First-principles data

DFT-PBEsol gives an isolated sheet of WMoO6 (remark: doubtful) a CBM depth below vacuum of 7.04 eV. DFT-r2SCAN predicts that Sn6SiC in No. 156 has a lowest q = 0 optical phonon frequency ν_opt (minus sign if imaginary) of 28.75 1/cm. DFT-r2SCAN gives LaCrAl4 in No. 51 a 3p orbital population per Al atom (occupied states) of 2.1 and an occupied Al 3p band centre relative to E_F of -3.13 eV. r2SCAN+rVV10 predicts that BaLaSb in No. 139 has a bulk modulus of 34 GPa. DFT-r2SCAN gives RbBa(CO3)2 in No. 15 an E_f of -1.94 eV atom⁻¹. r2SCAN with HSE06 band edges predicts that a vacancy on the P sublattice in chalcopyrite Ga2AsP in No. 122 (optimal growth conditions for forming the defect) (remark: further charges may be stable) has a formation energy at the VBM for charge state -3 of 6.94 eV. DFT-PBEsol predicts that GeS2 in No. 92 has a lowest q = 0 optical phonon frequency ν_opt (minus sign if imaginary) of 47.90 1/cm. r2SCAN+rVV10 predicts that RhSeBr in No. 12 has an exfoliation energy of 18.1 meV/Å^2, a per-atom exfoliation energy of 70 meV/atom, an IE (monolayer) of 5.87 eV, a single-layer electron affinity of 4.49 eV and a monolayer thickness between outermost atomic centers of 2.99 angstrom. r2SCAN+U predicts that PuAm2O6 in No. 164 has a shortest Pu–O distance of 2.32 angstrom and a shortest Am–O distance of 2.33 angstrom. r2SCAN+rVV10 with HSE06 band edges gives a SrIn2P2(0001)/SnF4(001) stack a VBO (SrIn2P2 relative to SnF4) of 5.30 eV and a CBO (SrIn2P2 relative to SnF4) of 0.761 eV. r2SCAN+rVV10 predicts that the BaF2(111)/MoSe2(0001) interface has a work of interfacial separation of 0.270 J m⁻², a shortest interatomic distance across the interface of 3.02 angstrom and an interface dipole of -0.00356 eV. DFT-PBEsol predicts that VF3 in Pm-3m (spins up-down-up-down) has a mean NN distance of 1.918 angstrom.